Computed values

Task: estimate the r2SCAN result for tetragonal Al2PtSiSr (I4mm, tetragonal).
Answer: formation enthalpy -0.8 eV/atom